Calculated properties

At the r²SCAN level, GaIrRuV in F-43m, cubic shows a net moment of 1.00 μB/formula unit.
At the r²SCAN level, Mn2CrGaO6 in R3 (remark: another spin order may be lower) shows a net moment of 5.0 μB/formula unit.